DFT results

| crystal | symmetry | method | result |
|---|---|---|---|
| Al4 V2 Y1 | I4/mmm | r²SCAN | conventional cell volume (14 atoms) 239.8 Å³ |
| Al2 Cu2 Nb1 Ta1 | Amm2 | r²SCAN | conventional cell volume 346.6 Å³; number of formula units Z 4 |
| Fe1 Nb2 Si2 | Immm | r²SCAN | conventional cell volume (10 atoms) 143.3 Å³; volume per atom 14.33 Å³ |
| As3 Ge4 P5 | Cm | optB86b-vdW | conventional cell volume (24 atoms) 560.9 Å³ |
| As1 In2 Sb1 | Pmm2 | PBE | conventional cell volume (12 atoms) 395.7 Å³ |
| antifluorite Rb2Se | Fm-3m | r²SCAN+D4 | conventional cell volume (12 atoms) 517.2 Å³ |
| C4H20Cl6Ir2O6 | P-1 | PET-OMat-S+D3(BJ) (machine-learned potential) | conventional cell volume 418.2 Å³; number of atoms in the cell 38 |
| Ca1 Ge1 S2 | Pm | optB86b-vdW | conventional cell volume 87.88 Å³; number of atoms in the cell 4 |
| SnGe3Te8 | P-4 | PBEsol | conventional cell volume 397.7 Å³; number of formula units Z 1 |
| TlBaNpCl6 | P-31c | r²SCAN+U | conventional cell volume (Z = 2) 653.9 Å³ |
| Bi1 Cs1 F6 Rb2 | R3 | PBEsol | conventional cell volume (hexagonal axes) 685.1 Å³; number of formula units Z 3 |
| Mo1 S8 W3 | P-6m2 | rVV10 | conventional cell volume (12 atoms) 223.0 Å³ |